Calculated properties

Calculations on Cu2InAlS2Se2 (space group C2) with PET-OMat-S (machine-learned potential) yield a volume per atom of 22 Å3/atom. With r2SCAN, we obtain for monoclinic Y2FeSi2 (space group C2/m) a PDOS(EF) of yttrium 4d orbitals per eV per atom of Y of 0.51, a PDOS(EF) of iron 3d orbitals per eV per atom of Fe of 0.65 and a PDOS(EF) of silicon 3p orbitals per eV per atom of Si of 0.12. With r2SCAN, we obtain for tetragonal Pd6AgSb (space group P4/mmm) an electronic DOS at the Fermi energy of 0.72 per eV per atom. With r2SCAN+U shifted to the HSE06 gap, we obtain for trigonal RbInUBr6 (space group P-31c) a computed absorption onset relative to the band gap of 0.04 eV, a direct optical absorption onset E_onset at 10 μm⁻¹ of 4.06 eV, an α_direct at λ = 589 nm of 0.00 per μm and an ideal solar conversion efficiency of a 0.5 micron thick PV cell without phonon-assisted absorption of 7.2 %.